## YNbN2 (Pnma)
r2SCAN+SOC results
DOS near EF (about ±0.4 eV): 0.259 states/eV per atom

## B2 CoGa (Pm-3m)
vdW-DF-cx results
DOS near EF (about ±0.4 eV): 0.619 states/eV per atom

## W₂Re₂S₇Te (Pm)
rev-vdW-DF2 results
DOS near EF (about ±0.4 eV): 0.466 states/eV per atom

## La16Sb4Se11S (Fmm2)
r2SCAN results
DOS near EF (about ±0.4 eV): 0.568 states/eV per atom

## ZnGa3N4 (P-43m)
HSE06 results
DOS near EF (about ±0.4 eV): 0.388 states/eV per atom
largest normal-mode wavenumber at the simulation cell's Brillouin-zone center: 681.2 cm⁻¹
excess enthalpy over a mechanical mixture of F-43m ZnN and F-43m GaN: 24.32 meV/atom

## Mg₃RuPd₂Sn₃ (P-62m), Ge at the Sn position (GeSn), 1/9 substitution
r2SCAN results
DOS near EF (about ±0.4 eV): 0.401 states/eV per atom

## Pt₅Se₈Te₂ (P3m1), neutral Pt vacancy (VPt) (site 1 of 5), 45-atom host supercell
r2SCAN results
DOS near EF (about ±0.4 eV): 0.298 states/eV per atom

## La₅TiAl₂C₂ (I4/mmm)
r2SCAN results
DOS near EF (about ±0.4 eV): 0.655 states/eV per atom
largest normal-mode wavenumber at the simulation cell's Brillouin-zone center: 518.4 cm⁻¹

## In₂Sc₃Ga₂P₇ (I4mm)
vdW-DF-C09 results
DOS near EF (about ±0.4 eV): 0.350 states/eV per atom

## Co₃RuAg₆Cu₆ (Pm), [100] axis strained uniaxially by -0.5%
PBEsol results
DOS near EF (about ±0.4 eV): 0.698 states/eV per atom
degree of spin polarisation around EF: -45.49 %
largest on-site spin moment: 1.751 μ_B
strain-induced change in total energy: 0.195 meV/atom
σ_uniaxial (tensile > 0): -0.858 GPa